{"compound": "AuBi₃O₆", "space_group": "#10", "method": "r²SCAN", "unit cell volume [Å³]": 154.8, "number of formula units Z": 1, "volume per atom [Å³]": 15.48}
{"compound": "Ag₃Ga", "space_group": "#187", "method": "r²SCAN", "volume of the unit cell (4 atoms) [Å³]": 68.12, "volume per atom [Å³]": 17.03}
{"compound": "C7H8N4Se", "space_group": "P21", "method": "r2SCAN+D3(BJ)", "unit cell volume [Å³]": 412.8, "number of atoms in the cell": 40, "volume per atom [Å³]": 10.32}
{"compound": "Mn₃AlAs₃", "space_group": "#8", "method": "r2SCAN+rVV10", "unit-cell volume [Å³]": 781.2, "number of formula units Z": 6}
{"compound": "Sr₂SI₂", "space_group": "#12", "method": "HSE06+D3", "volume of the unit cell [Å³]": 377.2, "number of formula units Z": 2}
{"compound": "CrB2", "space_group": "R-3m", "method": "PBEsol", "volume of the conventional unit cell (hexagonal axes) [Å³]": 138.1, "number of atoms in the cell": 18}
{"compound": "La2PdIn8", "space_group": "P4/mmm", "method": "r²SCAN", "conventional cell volume (11 atoms) [Å³]": 280.8}
{"compound": "CaZn3O4", "space_group": "Pm-3m", "method": "rigid-ion Morse (force field)", "cell volume [Å³]": 84.89, "number of formula units Z": 1}
{"compound": "Li₂SrTe₂", "space_group": "#164", "method": "PBEsol", "volume of the unit cell (5 atoms) [Å³]": 139.9}
{"compound": "GdAsTe", "space_group": "#62", "method": "r2SCAN+rVV10", "unit cell volume [Å³]": 306.7, "number of formula units Z": 4, "volume per atom [Å³]": 25.56}
{"compound": "Sc₆WO₁₂", "space_group": "#148", "method": "HSE06", "cell volume V (hexagonal axes) [Å³]": 643.5, "number of formula units Z": 3, "volume per atom [Å³]": 11.29}
{"compound": "ThCr2Si2-type SrCo2P2", "space_group": "I4/mmm", "method": "MACE-MPA-0 (machine-learned potential)", "unit-cell volume (10 atoms) [Å³]": 167.6}
{"compound": "CoRuPt₂Ni₃", "space_group": "#44", "method": "PBEsol", "unit cell volume (14 atoms) [Å³]": 172.2}
{"compound": "Cs8AlO4", "space_group": "Ibam", "method": "r²SCAN", "cell volume V (52 atoms) [Å³]": 2615}
{"compound": "Ca₂MgAsN", "space_group": "#123", "method": "r²SCAN", "volume of the conventional unit cell (5 atoms) [Å³]": 95.75}
{"compound": "CuCdGaO₃", "space_group": "#156", "method": "AM05+U", "cell volume [Å³]": 66.03, "number of formula units Z": 1}